Computed values

Calculations on Fe<sub>2</sub>RhSe<sub>4</sub> [C2/m] with r2SCAN+rVV10 yield a unit cell volume (14 atoms) of 271.7 Å³. Calculations on PtPd<sub>3</sub>Ni<sub>4</sub> [I4/mmm] with SevenNet-l3i5 (machine-learned potential) yield a unit cell volume (Z = 2) of 214.0 Å³. Calculations on cubic SrZrO<sub>3</sub> with DFT-LDA yield a unit cell volume of 69.09 Å³ and a number of atoms in the cell of 5. With r2SCAN meta-GGA, we obtain for Ba<sub>3</sub>NiS<sub>5</sub> [P6<sub>3</sub>/m] a unit cell volume (Z = 2) of 455.2 Å³. Calculations on Ca2In [Pnma] with optB88-vdW yield a unit cell volume (12 atoms) of 377.6 Å³. Calculations on ordered Mg<sub>0.25</sub>Cd<sub>0.25</sub>Zn<sub>0.5</sub>Se [P3m1] with SevenNet-l3i5 (machine-learned potential) yield a unit cell volume (8 atoms) of 208.9 Å³. Calculations on Sr<sub>5</sub>Pb<sub>2</sub>S<sub>2</sub>I<sub>10</sub> [P3m1] with r2SCAN+rVV10 yield a unit cell volume of 762.3 Å³ and a number of formula units Z of 1. Calculations on In<sub>4</sub>N<sub>3</sub>Sb [P3m1] with GGA-PBE yield a unit cell volume (8 atoms) of 163.3 Å³. With r2SCAN+rVV10, we obtain for NaSrNpBr<sub>6</sub> [P-31c] a unit cell volume (Z = 2) of 617.0 Å³. Calculations on LuWF6 [Fm-3m] with optB88-vdW yield a unit cell volume (Z = 4) of 592.3 Å³. With DFT-LDA, we obtain for D019 Ni<sub>3</sub>In a unit cell volume (8 atoms) of 96.97 Å³ and a volume per atom of 12.12 Å³. With r2SCAN+rVV10, we obtain for Cs3ScU2Se6 [C2/m] a unit cell volume (24 atoms) of 774.0 Å³ and a volume per atom of 32.25 Å³. With GGA-PBEsol, we obtain for LaCd<sub>2</sub>HgSi [I4mm] a unit cell volume (Z = 2) of 225.6 Å³ and a volume per atom of 22.56 Å³. Calculations on monoclinic TiO with MACE-MPA-0 (machine-learned potential) yield a unit cell volume of 217.0 Å³ and a number of atoms in the cell of 20. Calculations on KIn(TeO<sub>3</sub>)<sub>2</sub> [Pnma] with revPBE+D3 yield a unit cell volume of 646.8 Å³, a number of atoms in the cell of 40 and a volume per atom of 16.17 Å³. With SevenNet-l3i5 (machine-learned potential), we obtain for CoNiCu<sub>2</sub> [Pmm2] a unit cell volume of 90.96 Å³ and a number of atoms in the cell of 8. Calculations on ordered Cd<sub>0.6</sub>Zn<sub>0.2</sub>Hg<sub>0.2</sub>Se<sub>0.6</sub>Te<sub>0.4</sub> [Cm] with Stillinger-Weber (force field) yield a unit cell volume of 578.7 Å³ and a number of atoms in the cell of 20. With PET-OMat-S (machine-learned potential), we obtain for EuIn<sub>2</sub>Bi<sub>2</sub> [P-3m1] a unit cell volume of 173.2 Å³ and a number of formula units Z of 1. Calculations on chalcopyrite AgAlS<sub>2</sub> [I-42d] with rSCAN yield a unit cell volume (16 atoms) of 338.9 Å³. With r2SCAN+rVV10, we obtain for Cs<sub>6</sub>Zn<sub>2</sub>O<sub>5</sub> [Cm] a unit cell volume of 647.7 Å³ and a number of atoms in the cell of 26. With SevenNet-0+D3(BJ) (machine-learned potential), we obtain for SrBaHf2O6 [P4/mmm] a unit cell volume of 142.9 Å³ and a number of formula units Z of 1. With r2SCAN meta-GGA, we obtain for Ca<sub>2</sub>Cu<sub>3</sub>Ga [Cm] a unit cell volume (12 atoms) of 226.1 Å³. Calculations on GaAlP2 [I-42d] with HSE06+D3 yield a unit cell volume of 317.0 Å³ and a number of formula units Z of 4. Calculations on AuInS<sub>2</sub> [I-42m] with r2SCAN+rVV10 yield a unit cell volume of 402.9 Å³ and a number of formula units Z of 4. Calculations on ScZrS<sub>2</sub> [R-3m] with r2SCAN+rVV10 yield a unit cell volume (hexagonal axes) of 210.8 Å³ and a number of formula units Z of 3. With r2SCAN+rVV10, we obtain for stannite Cu2HgGeS4 [I-42m] a unit cell volume (Z = 2) of 313.9 Å³. Calculations on Sc<sub>3</sub>Ni<sub>4</sub>Zn<sub>2</sub> [C2/m] with r2SCAN+rVV10 yield a unit cell volume (18 atoms) of 260.5 Å³. Calculations on CrAg3 [Pm-3m] with r2SCAN+rVV10 yield a unit cell volume of 67.74 Å³ and a number of formula units Z of 1. Calculations on Ga<sub>4</sub>AlAsBi<sub>4</sub> [Imm2] with r2SCAN meta-GGA yield a unit cell volume (20 atoms) of 601.2 Å³. Calculations on HfZr<sub>3</sub>O<sub>8</sub> [P-4m2] with MACE-MPA-0 (machine-learned potential) yield a unit cell volume of 139.8 Å³ and a number of formula units Z of 1. With GGA-PBEsol, we obtain for C<sub>4</sub>H<sub>14</sub>I<sub>2</sub>CoN<sub>2</sub>O<sub>6</sub> [P2<sub>1</sub>/c] a unit cell volume (Z = 2) of 693.5 Å³. Calculations on C<sub>3</sub>S<sub>8</sub> [P-1] with MACE-MPA-0+D3(BJ) (machine-learned potential) yield a unit cell volume of 441.6 Å³, a number of formula units Z of 2 and a volume per atom of 20.07 Å³.